Simulation summary

With r2SCAN, we obtain for the (100) surface plane of forsterite (Mg2SiO4) (space group Pnma) an E_vac − E_VBM of 5.84 eV.
Calculations on C4H8CuN2O6 (space group P2_1/c) with HSE06 yield a largest unsigned sphere-projected magnetic moment among copper sites of 0.78 μB.
With PBE0, we obtain for Al on Ga's site next to N on O's site in InGaZnO4 (space group P2/m) (an ordered alloy) a pair binding energy (positive means attraction) for Al(Ga)^× + N(O)^× -> (Al(Ga)-N(O))^× of -0.14 eV and a pair binding energy (positive means attraction) for Al(Ga)^× + N(O)′ -> (Al(Ga)-N(O))′ of -0.27 eV.
Calculations on Sc3Cu2Zn7 (space group R-3m) with r2SCAN yield a compression modulus of 101 GPa.